{"formula": "BiSbSe₃", "sg": "R3m, rhombohedral", "case": "two-dimensional structure, 1 monolayer", "xc": "SevenNet-0+D3(BJ) (machine-learned potential)", "cleavage energy [J/m²]": 0.40}
{"formula": "FeOCl-type TiNI", "case": "two-dimensional structure, number of layers: 2", "xc": "PBE+D3(BJ)", "cleavage energy [J/m²]": 0.33}